At the r2SCAN+rVV10 level, Na3Ce2YSe6 in C2/m shows a V/N of 26.7 Å^3/atom.
At the r2SCAN level, Tl2CaHfO6 in R3 shows an abs(CQ) for Hf of 577 MHz and a highest pure quadrupole resonance frequency of hafnium of 124 MHz.
According to r2SCAN+rVV10 with HSE06 band edges, Ir (111) bonded to rock salt-type KBr (110) has a ΦBn of 2.73 eV.
According to r2SCAN+rVV10, triclinic C12H10Cd2N16 in P-1 has an average partial charge on cadmium by Bader partitioning of 1.30 e, an average partial charge on carbon by Bader partitioning of 0.30 e, an average partial charge on nitrogen by Bader partitioning of -0.45 e and an average partial charge on hydrogen by Bader partitioning of 0.10 e.
According to r2SCAN, CrMnCuAu in I-4m2 has a CIELAB lightness of 76, a CIE a* of 0.00, a b* of -1 and a CIELAB chroma of 1.
At the AM05 level, orthorhombic cerium nickel carbide CeNiC2 in Amm2 shows a magnetic moment of 0.00 Bohr magnetons per atom.
According to PBEsol, orthorhombic Li2SiS3 in Cmc21 (at 4 gigapascals) has a lowest zone-center optical phonon frequency (negative if imaginary) of 78.06 cm⁻¹, an average electronic part of the relative permittivity of 4.713 and a directionally averaged long-wavelength refractive index of 2.171.
At the r2SCAN level, tetragonal V-Mn-Ru compound V5MnRu4 in P4/mmm shows a G of 102 GPa, a modulus of elasticity of 260 GPa, a negative ratio of transverse to axial strain of 0.28, a mass density of 8.87 g/cm^3, a bulk modulus −V(∂P/∂V) of 195 GPa and a universal anisotropy factor AU of 0.00.
In the lab, CdS (P63mc) shows a surface electron affinity of 4.5 eV (n-type). At the HSE06 level, the (311) facet of rock-salt CdS (top layer half a plane of S, then Cd, from the bulk band edges) shows a surface electron affinity of 4.83 eV.
At the vdW-DF-cx level, tetragonal Hf-Mn compound Hf4Mn in I4/m (remark: doubtful: it includes the strain energy of another functional's geometry) shows an enthalpy of formation of -0.05 eV per atom.
At the r2SCAN+rVV10 level, tetragonal Zn2GeTe4 in I-42m shows a V/N of 30.2 Å^3/atom.
According to r2SCAN, high-temperature BaSiO3 (remark: signs depend on the cell's orientation) has a second-order non-linear optical coefficient d14 of 0.21 pm/V.
At the r2SCAN level, cubic niobium manganese antimonide NbMnSb in F-43m shows a bulk modulus of 110 GPa.
At the r2SCAN level, monoclinic Ti-Ta-Nb compound Ti4Ta5Nb4 in C2/m shows a Ti 3d partial density of states at the Fermi level per eV per Ti atom of 1.54, a Ta 5d partial density of states at the Fermi level per eV per Ta atom of 1.09 and a Nb 4d partial density of states at the Fermi level per eV per Nb atom of 1.02.
At the r2SCAN level, AuCu3-type Pd3Sc shows a G of 57.7 GPa, a modulus of elasticity of 155 GPa, a negative ratio of transverse to axial strain of 0.34, a mass density of 9.64 g/cm^3, a bulk modulus −V(∂P/∂V) of 159 GPa and a universal anisotropy factor AU of 1.5.
According to HSE06, neutral antisite indium on the magnesium sublattice (In_Mg) (next to 2 In and 10 Mg) in monoclinic Mg-In compound Mg7In in C2/m (supercell of 32 atoms, under magnesium-rich conditions) (remark: doubtful: it includes the strain energy of another functional's geometry) has an E_f of 0.10 eV.